DFT results

When Y4Pd2Zn5 in No. 10 is calculated with r²SCAN, the energy above hull is 128 meV/atom, the cohesive energy is 3.41 eV/atom, the states at Fermi level is 0.58 per eV per atom, the unenhanced Sommerfeld coefficient is 15.0 mJ/(mol K²) and the density is 6.42 g/cm³. We ran r²SCAN on NiRu2Ir3 in No. 11 and found that its energy above hull is 45 meV/atom, its cohesive energy is 6.43 eV/atom, its states at Fermi level is 0.87 per eV per atom, its unenhanced Sommerfeld coefficient is 12.30 mJ/(mol K²), its density is 17.26 g/cm³ and its formation energy with spin-orbit coupling is -0.006 eV/atom. We ran r²SCAN on Hf6CrTe2 in No. 189 and found that its energy above hull is 65 meV/atom, its cohesive energy is 5.46 eV/atom, its states at Fermi level is 0.57 per eV per atom, its unenhanced Sommerfeld coefficient is 12.06 mJ/(mol K²), its density is 12.2 g/cm³ and its formation energy with spin-orbit coupling is -0.321 eV/atom. We ran r²SCAN on Ba3Ga2Pb2 in Immm and found that its energy above hull is 11 meV/atom, its cohesive energy is 3.18 eV/atom, its states at Fermi level is 0.32 per eV per atom, its unenhanced Sommerfeld coefficient is 5.32 mJ/(mol K²), its density is 6.34 g/cm³ and its formation energy with spin-orbit coupling is -0.703 eV/atom. When Nb5Rh in No. 65 is calculated with r²SCAN, the energy above hull is 25 meV/atom, the cohesive energy is 6.46 eV/atom, the states at Fermi level is 0.78 per eV per atom, the unenhanced Sommerfeld coefficient is 11.10 mJ/(mol K²) and the density is 9.14 g/cm³. When Ca3CuZn2 in No. 62 is calculated with r²SCAN, the energy above hull is 7 meV/atom, the cohesive energy is 2.38 eV/atom, the states at Fermi level is 0.65 per eV per atom, the unenhanced Sommerfeld coefficient is 9.24 mJ/(mol K²) and the density is 3.38 g/cm³. When La4Ni2Zn3 in No. 10 is calculated with r²SCAN, the energy above hull is 2 meV/atom, the cohesive energy is 3.60 eV/atom, the states at Fermi level is 0.72 per eV per atom, the unenhanced Sommerfeld coefficient is 15.21 mJ/(mol K²) and the density is 6.85 g/cm³. When YMg3Pt12 in P4/mmm is calculated with r²SCAN, the energy above hull is 10 meV/atom, the cohesive energy is 5.56 eV/atom, the states at Fermi level is 0.90 per eV per atom, the unenhanced Sommerfeld coefficient is 33.9 mJ/(mol K²), the density is 16.57 g/cm³ and the formation energy with spin-orbit coupling is -0.690 eV/atom.